According to DFT (PBEsol), HfO12Si3Ti2 in P1, no. 1 has a unit cell volume (18 atoms) of 294.3 Å³. At the DFT (r2SCAN) level, RuAsSe in P21/c shows a unit cell volume (12 atoms) of 211.9 Å³. According to SevenNet-0 (machine-learned potential), GeO6TaY in P4_2nm, no. 102 has a unit cell volume (Z = 2) of 218.8 Å³ and a volume per atom of 12.16 Å³. According to PET-OMAD-S (machine-learned potential), AuBiCs3Rb2Sb in R3m, no. 160 has a unit cell volume (hexagonal axes) of 1013 Å³, a number of formula units Z of 3 and a volume per atom of 42.21 Å³. At the DFT (PBE) level, HoMn6Zn2Sn4 in P6/mmm shows a unit cell volume of 222.3 Å³ and a number of formula units Z of 1. According to MACE-MPA-0 (machine-learned potential), CeO6Ti2 in P-31m, no. 162 has a unit cell volume (Z = 1) of 111.5 Å³ and a volume per atom of 12.38 Å³. According to DFT (r2SCAN), Ag2NiPbO4 in P2/m (remark: not the ground state) has a unit cell volume (Z = 1) of 112.1 Å³ and a volume per atom of 14.01 Å³. At the revPBE level, BrFNa2 in P4/mmm, no. 123 shows a unit cell volume of 92.00 Å³ and a number of formula units Z of 1.